Simulation summary

Task: estimate the r²SCAN result for monoclinic PdBr₃F [C2/m, No. 12].
Answer: DOS at EF 0.21 per eV per atom

Task: estimate the r²SCAN result for monoclinic LaMn₃Si₂ [C2/m, No. 12].
Answer: DOS at EF 0.67 per eV per atom

Q: What does r²SCAN give for orthorhombic Ni₆Cu₅Al [Immm, No. 71]?
A: The DOS at EF is 0.62 per eV per atom.

Q: What does r²SCAN give for BaNi3Al2 [P6/mmm]?
A: The DOS at EF is 0.37 per eV per atom.

Q: What does r²SCAN give for orthorhombic CrCoB [Pnma, No. 62]?
A: The DOS at EF is 0.48 per eV per atom.

Task: estimate the r²SCAN result for orthorhombic Ba₃Sn₂Ge₂ [Immm, No. 71].
Answer: DOS at EF 0.58 per eV per atom

Q: What does r²SCAN give for orthorhombic CaRh₃Sn₆ [Cmcm, No. 63]?
A: The DOS at EF is 0.33 per eV per atom.

Q: What does r2SCAN+rVV10 give for HgSn3SbP [P21/m]?
A: The DOS at EF is 0.30 per eV per atom.

Q: What does r²SCAN give for rhombohedral Y₂Co₅Ni₁₂ [R-3m, No. 166]?
A: The DOS at EF is 0.85 per eV per atom.

Q: What does r²SCAN give for tetragonal Lu₅Ge₃O [I4/mcm, No. 140]?
A: The DOS at EF is 0.42 per eV per atom.

Q: What does r²SCAN give for orthorhombic CaPd₅Sb₃ [Cmcm, No. 63]?
A: The DOS at EF is 0.40 per eV per atom.

Task: estimate the r²SCAN result for hexagonal Pd₆ZnSb₂ [P-62m, No. 189].
Answer: DOS at EF 0.30 per eV per atom

Task: estimate the r2SCAN+U+rVV10 result for monoclinic NaMn₃Br₈ [C2/m, No. 12].
Answer: DOS at EF 0.48 per eV per atom

Task: estimate the r²SCAN result for orthorhombic Sc₂Pd₃Cu₃ [Pmmm, No. 47].
Answer: DOS at EF 0.56 per eV per atom

Task: estimate the r²SCAN result for triclinic Mg₄Ag₃Ga₅ [P-1, No. 2].
Answer: DOS at EF 0.28 per eV per atom

Task: estimate the r²SCAN result for Pt2ZnIn [P4/mmm].
Answer: DOS at EF 0.33 per eV per atom

Q: What does r²SCAN give for cubic Ta₂NbIr [Fm-3m, No. 225]?
A: The DOS at EF is 0.28 per eV per atom.

Task: estimate the r2SCAN+rVV10 result for monoclinic Na₂Pa₂ZrSe₆ [C2/m, No. 12].
Answer: DOS at EF 0.54 per eV per atom

Q: What does r2SCAN+rVV10 give for tetragonal Ca₅Sb₃O [I4/mcm, No. 140]?
A: The DOS at EF is 0.33 per eV per atom.

Task: estimate the r²SCAN result for monoclinic HfZrTiNi₃PdAs₄ [Pm, No. 6].
Answer: DOS at EF 0.15 per eV per atom

Task: estimate the r²SCAN result for tetragonal SmRh₂Si₂ [I4/mmm, No. 139].
Answer: DOS at EF 0.45 per eV per atom

Task: estimate the r²SCAN result for Ca6AgZn [I4/mmm].
Answer: DOS at EF 0.97 per eV per atom

Task: estimate the r²SCAN result for L12 Fe3Pt [Pm-3m].
Answer: DOS at EF 0.93 per eV per atom

Task: estimate the r2SCAN+rVV10 result for W3MoTe2Se4S2 [P3m1].
Answer: DOS at EF 0.062 per eV per atom

Q: What does r²SCAN give for tetragonal Na₂MgCrH₆ [P4/mmm, No. 123]?
A: The DOS at EF is 0.067 per eV per atom.

Q: What does r²SCAN give for tetragonal RuPd [P4/nmm, No. 129]?
A: The DOS at EF is 1.00 per eV per atom.

Task: estimate the r²SCAN result for tetragonal LaPtCuGe₂ [P4/nmm, No. 129].
Answer: DOS at EF 0.36 per eV per atom

Q: What does r²SCAN give for monoclinic MnNbVSe₄ [Cm, No. 8]?
A: The DOS at EF is 0.17 per eV per atom.

Q: What does r²SCAN give for La2Pt4ZnGa3 [P-4m2]?
A: The DOS at EF is 0.76 per eV per atom.

Task: estimate the r²SCAN result for Au2ZnIn [P4mm].
Answer: DOS at EF 0.24 per eV per atom

Q: What does r2SCAN+rVV10 give for RbYbS2 [R-3m]?
A: The DOS at EF is 0.45 per eV per atom.

Q: What does r²SCAN give for Ni9Ge2As [P4/mmm]?
A: The DOS at EF is 0.37 per eV per atom.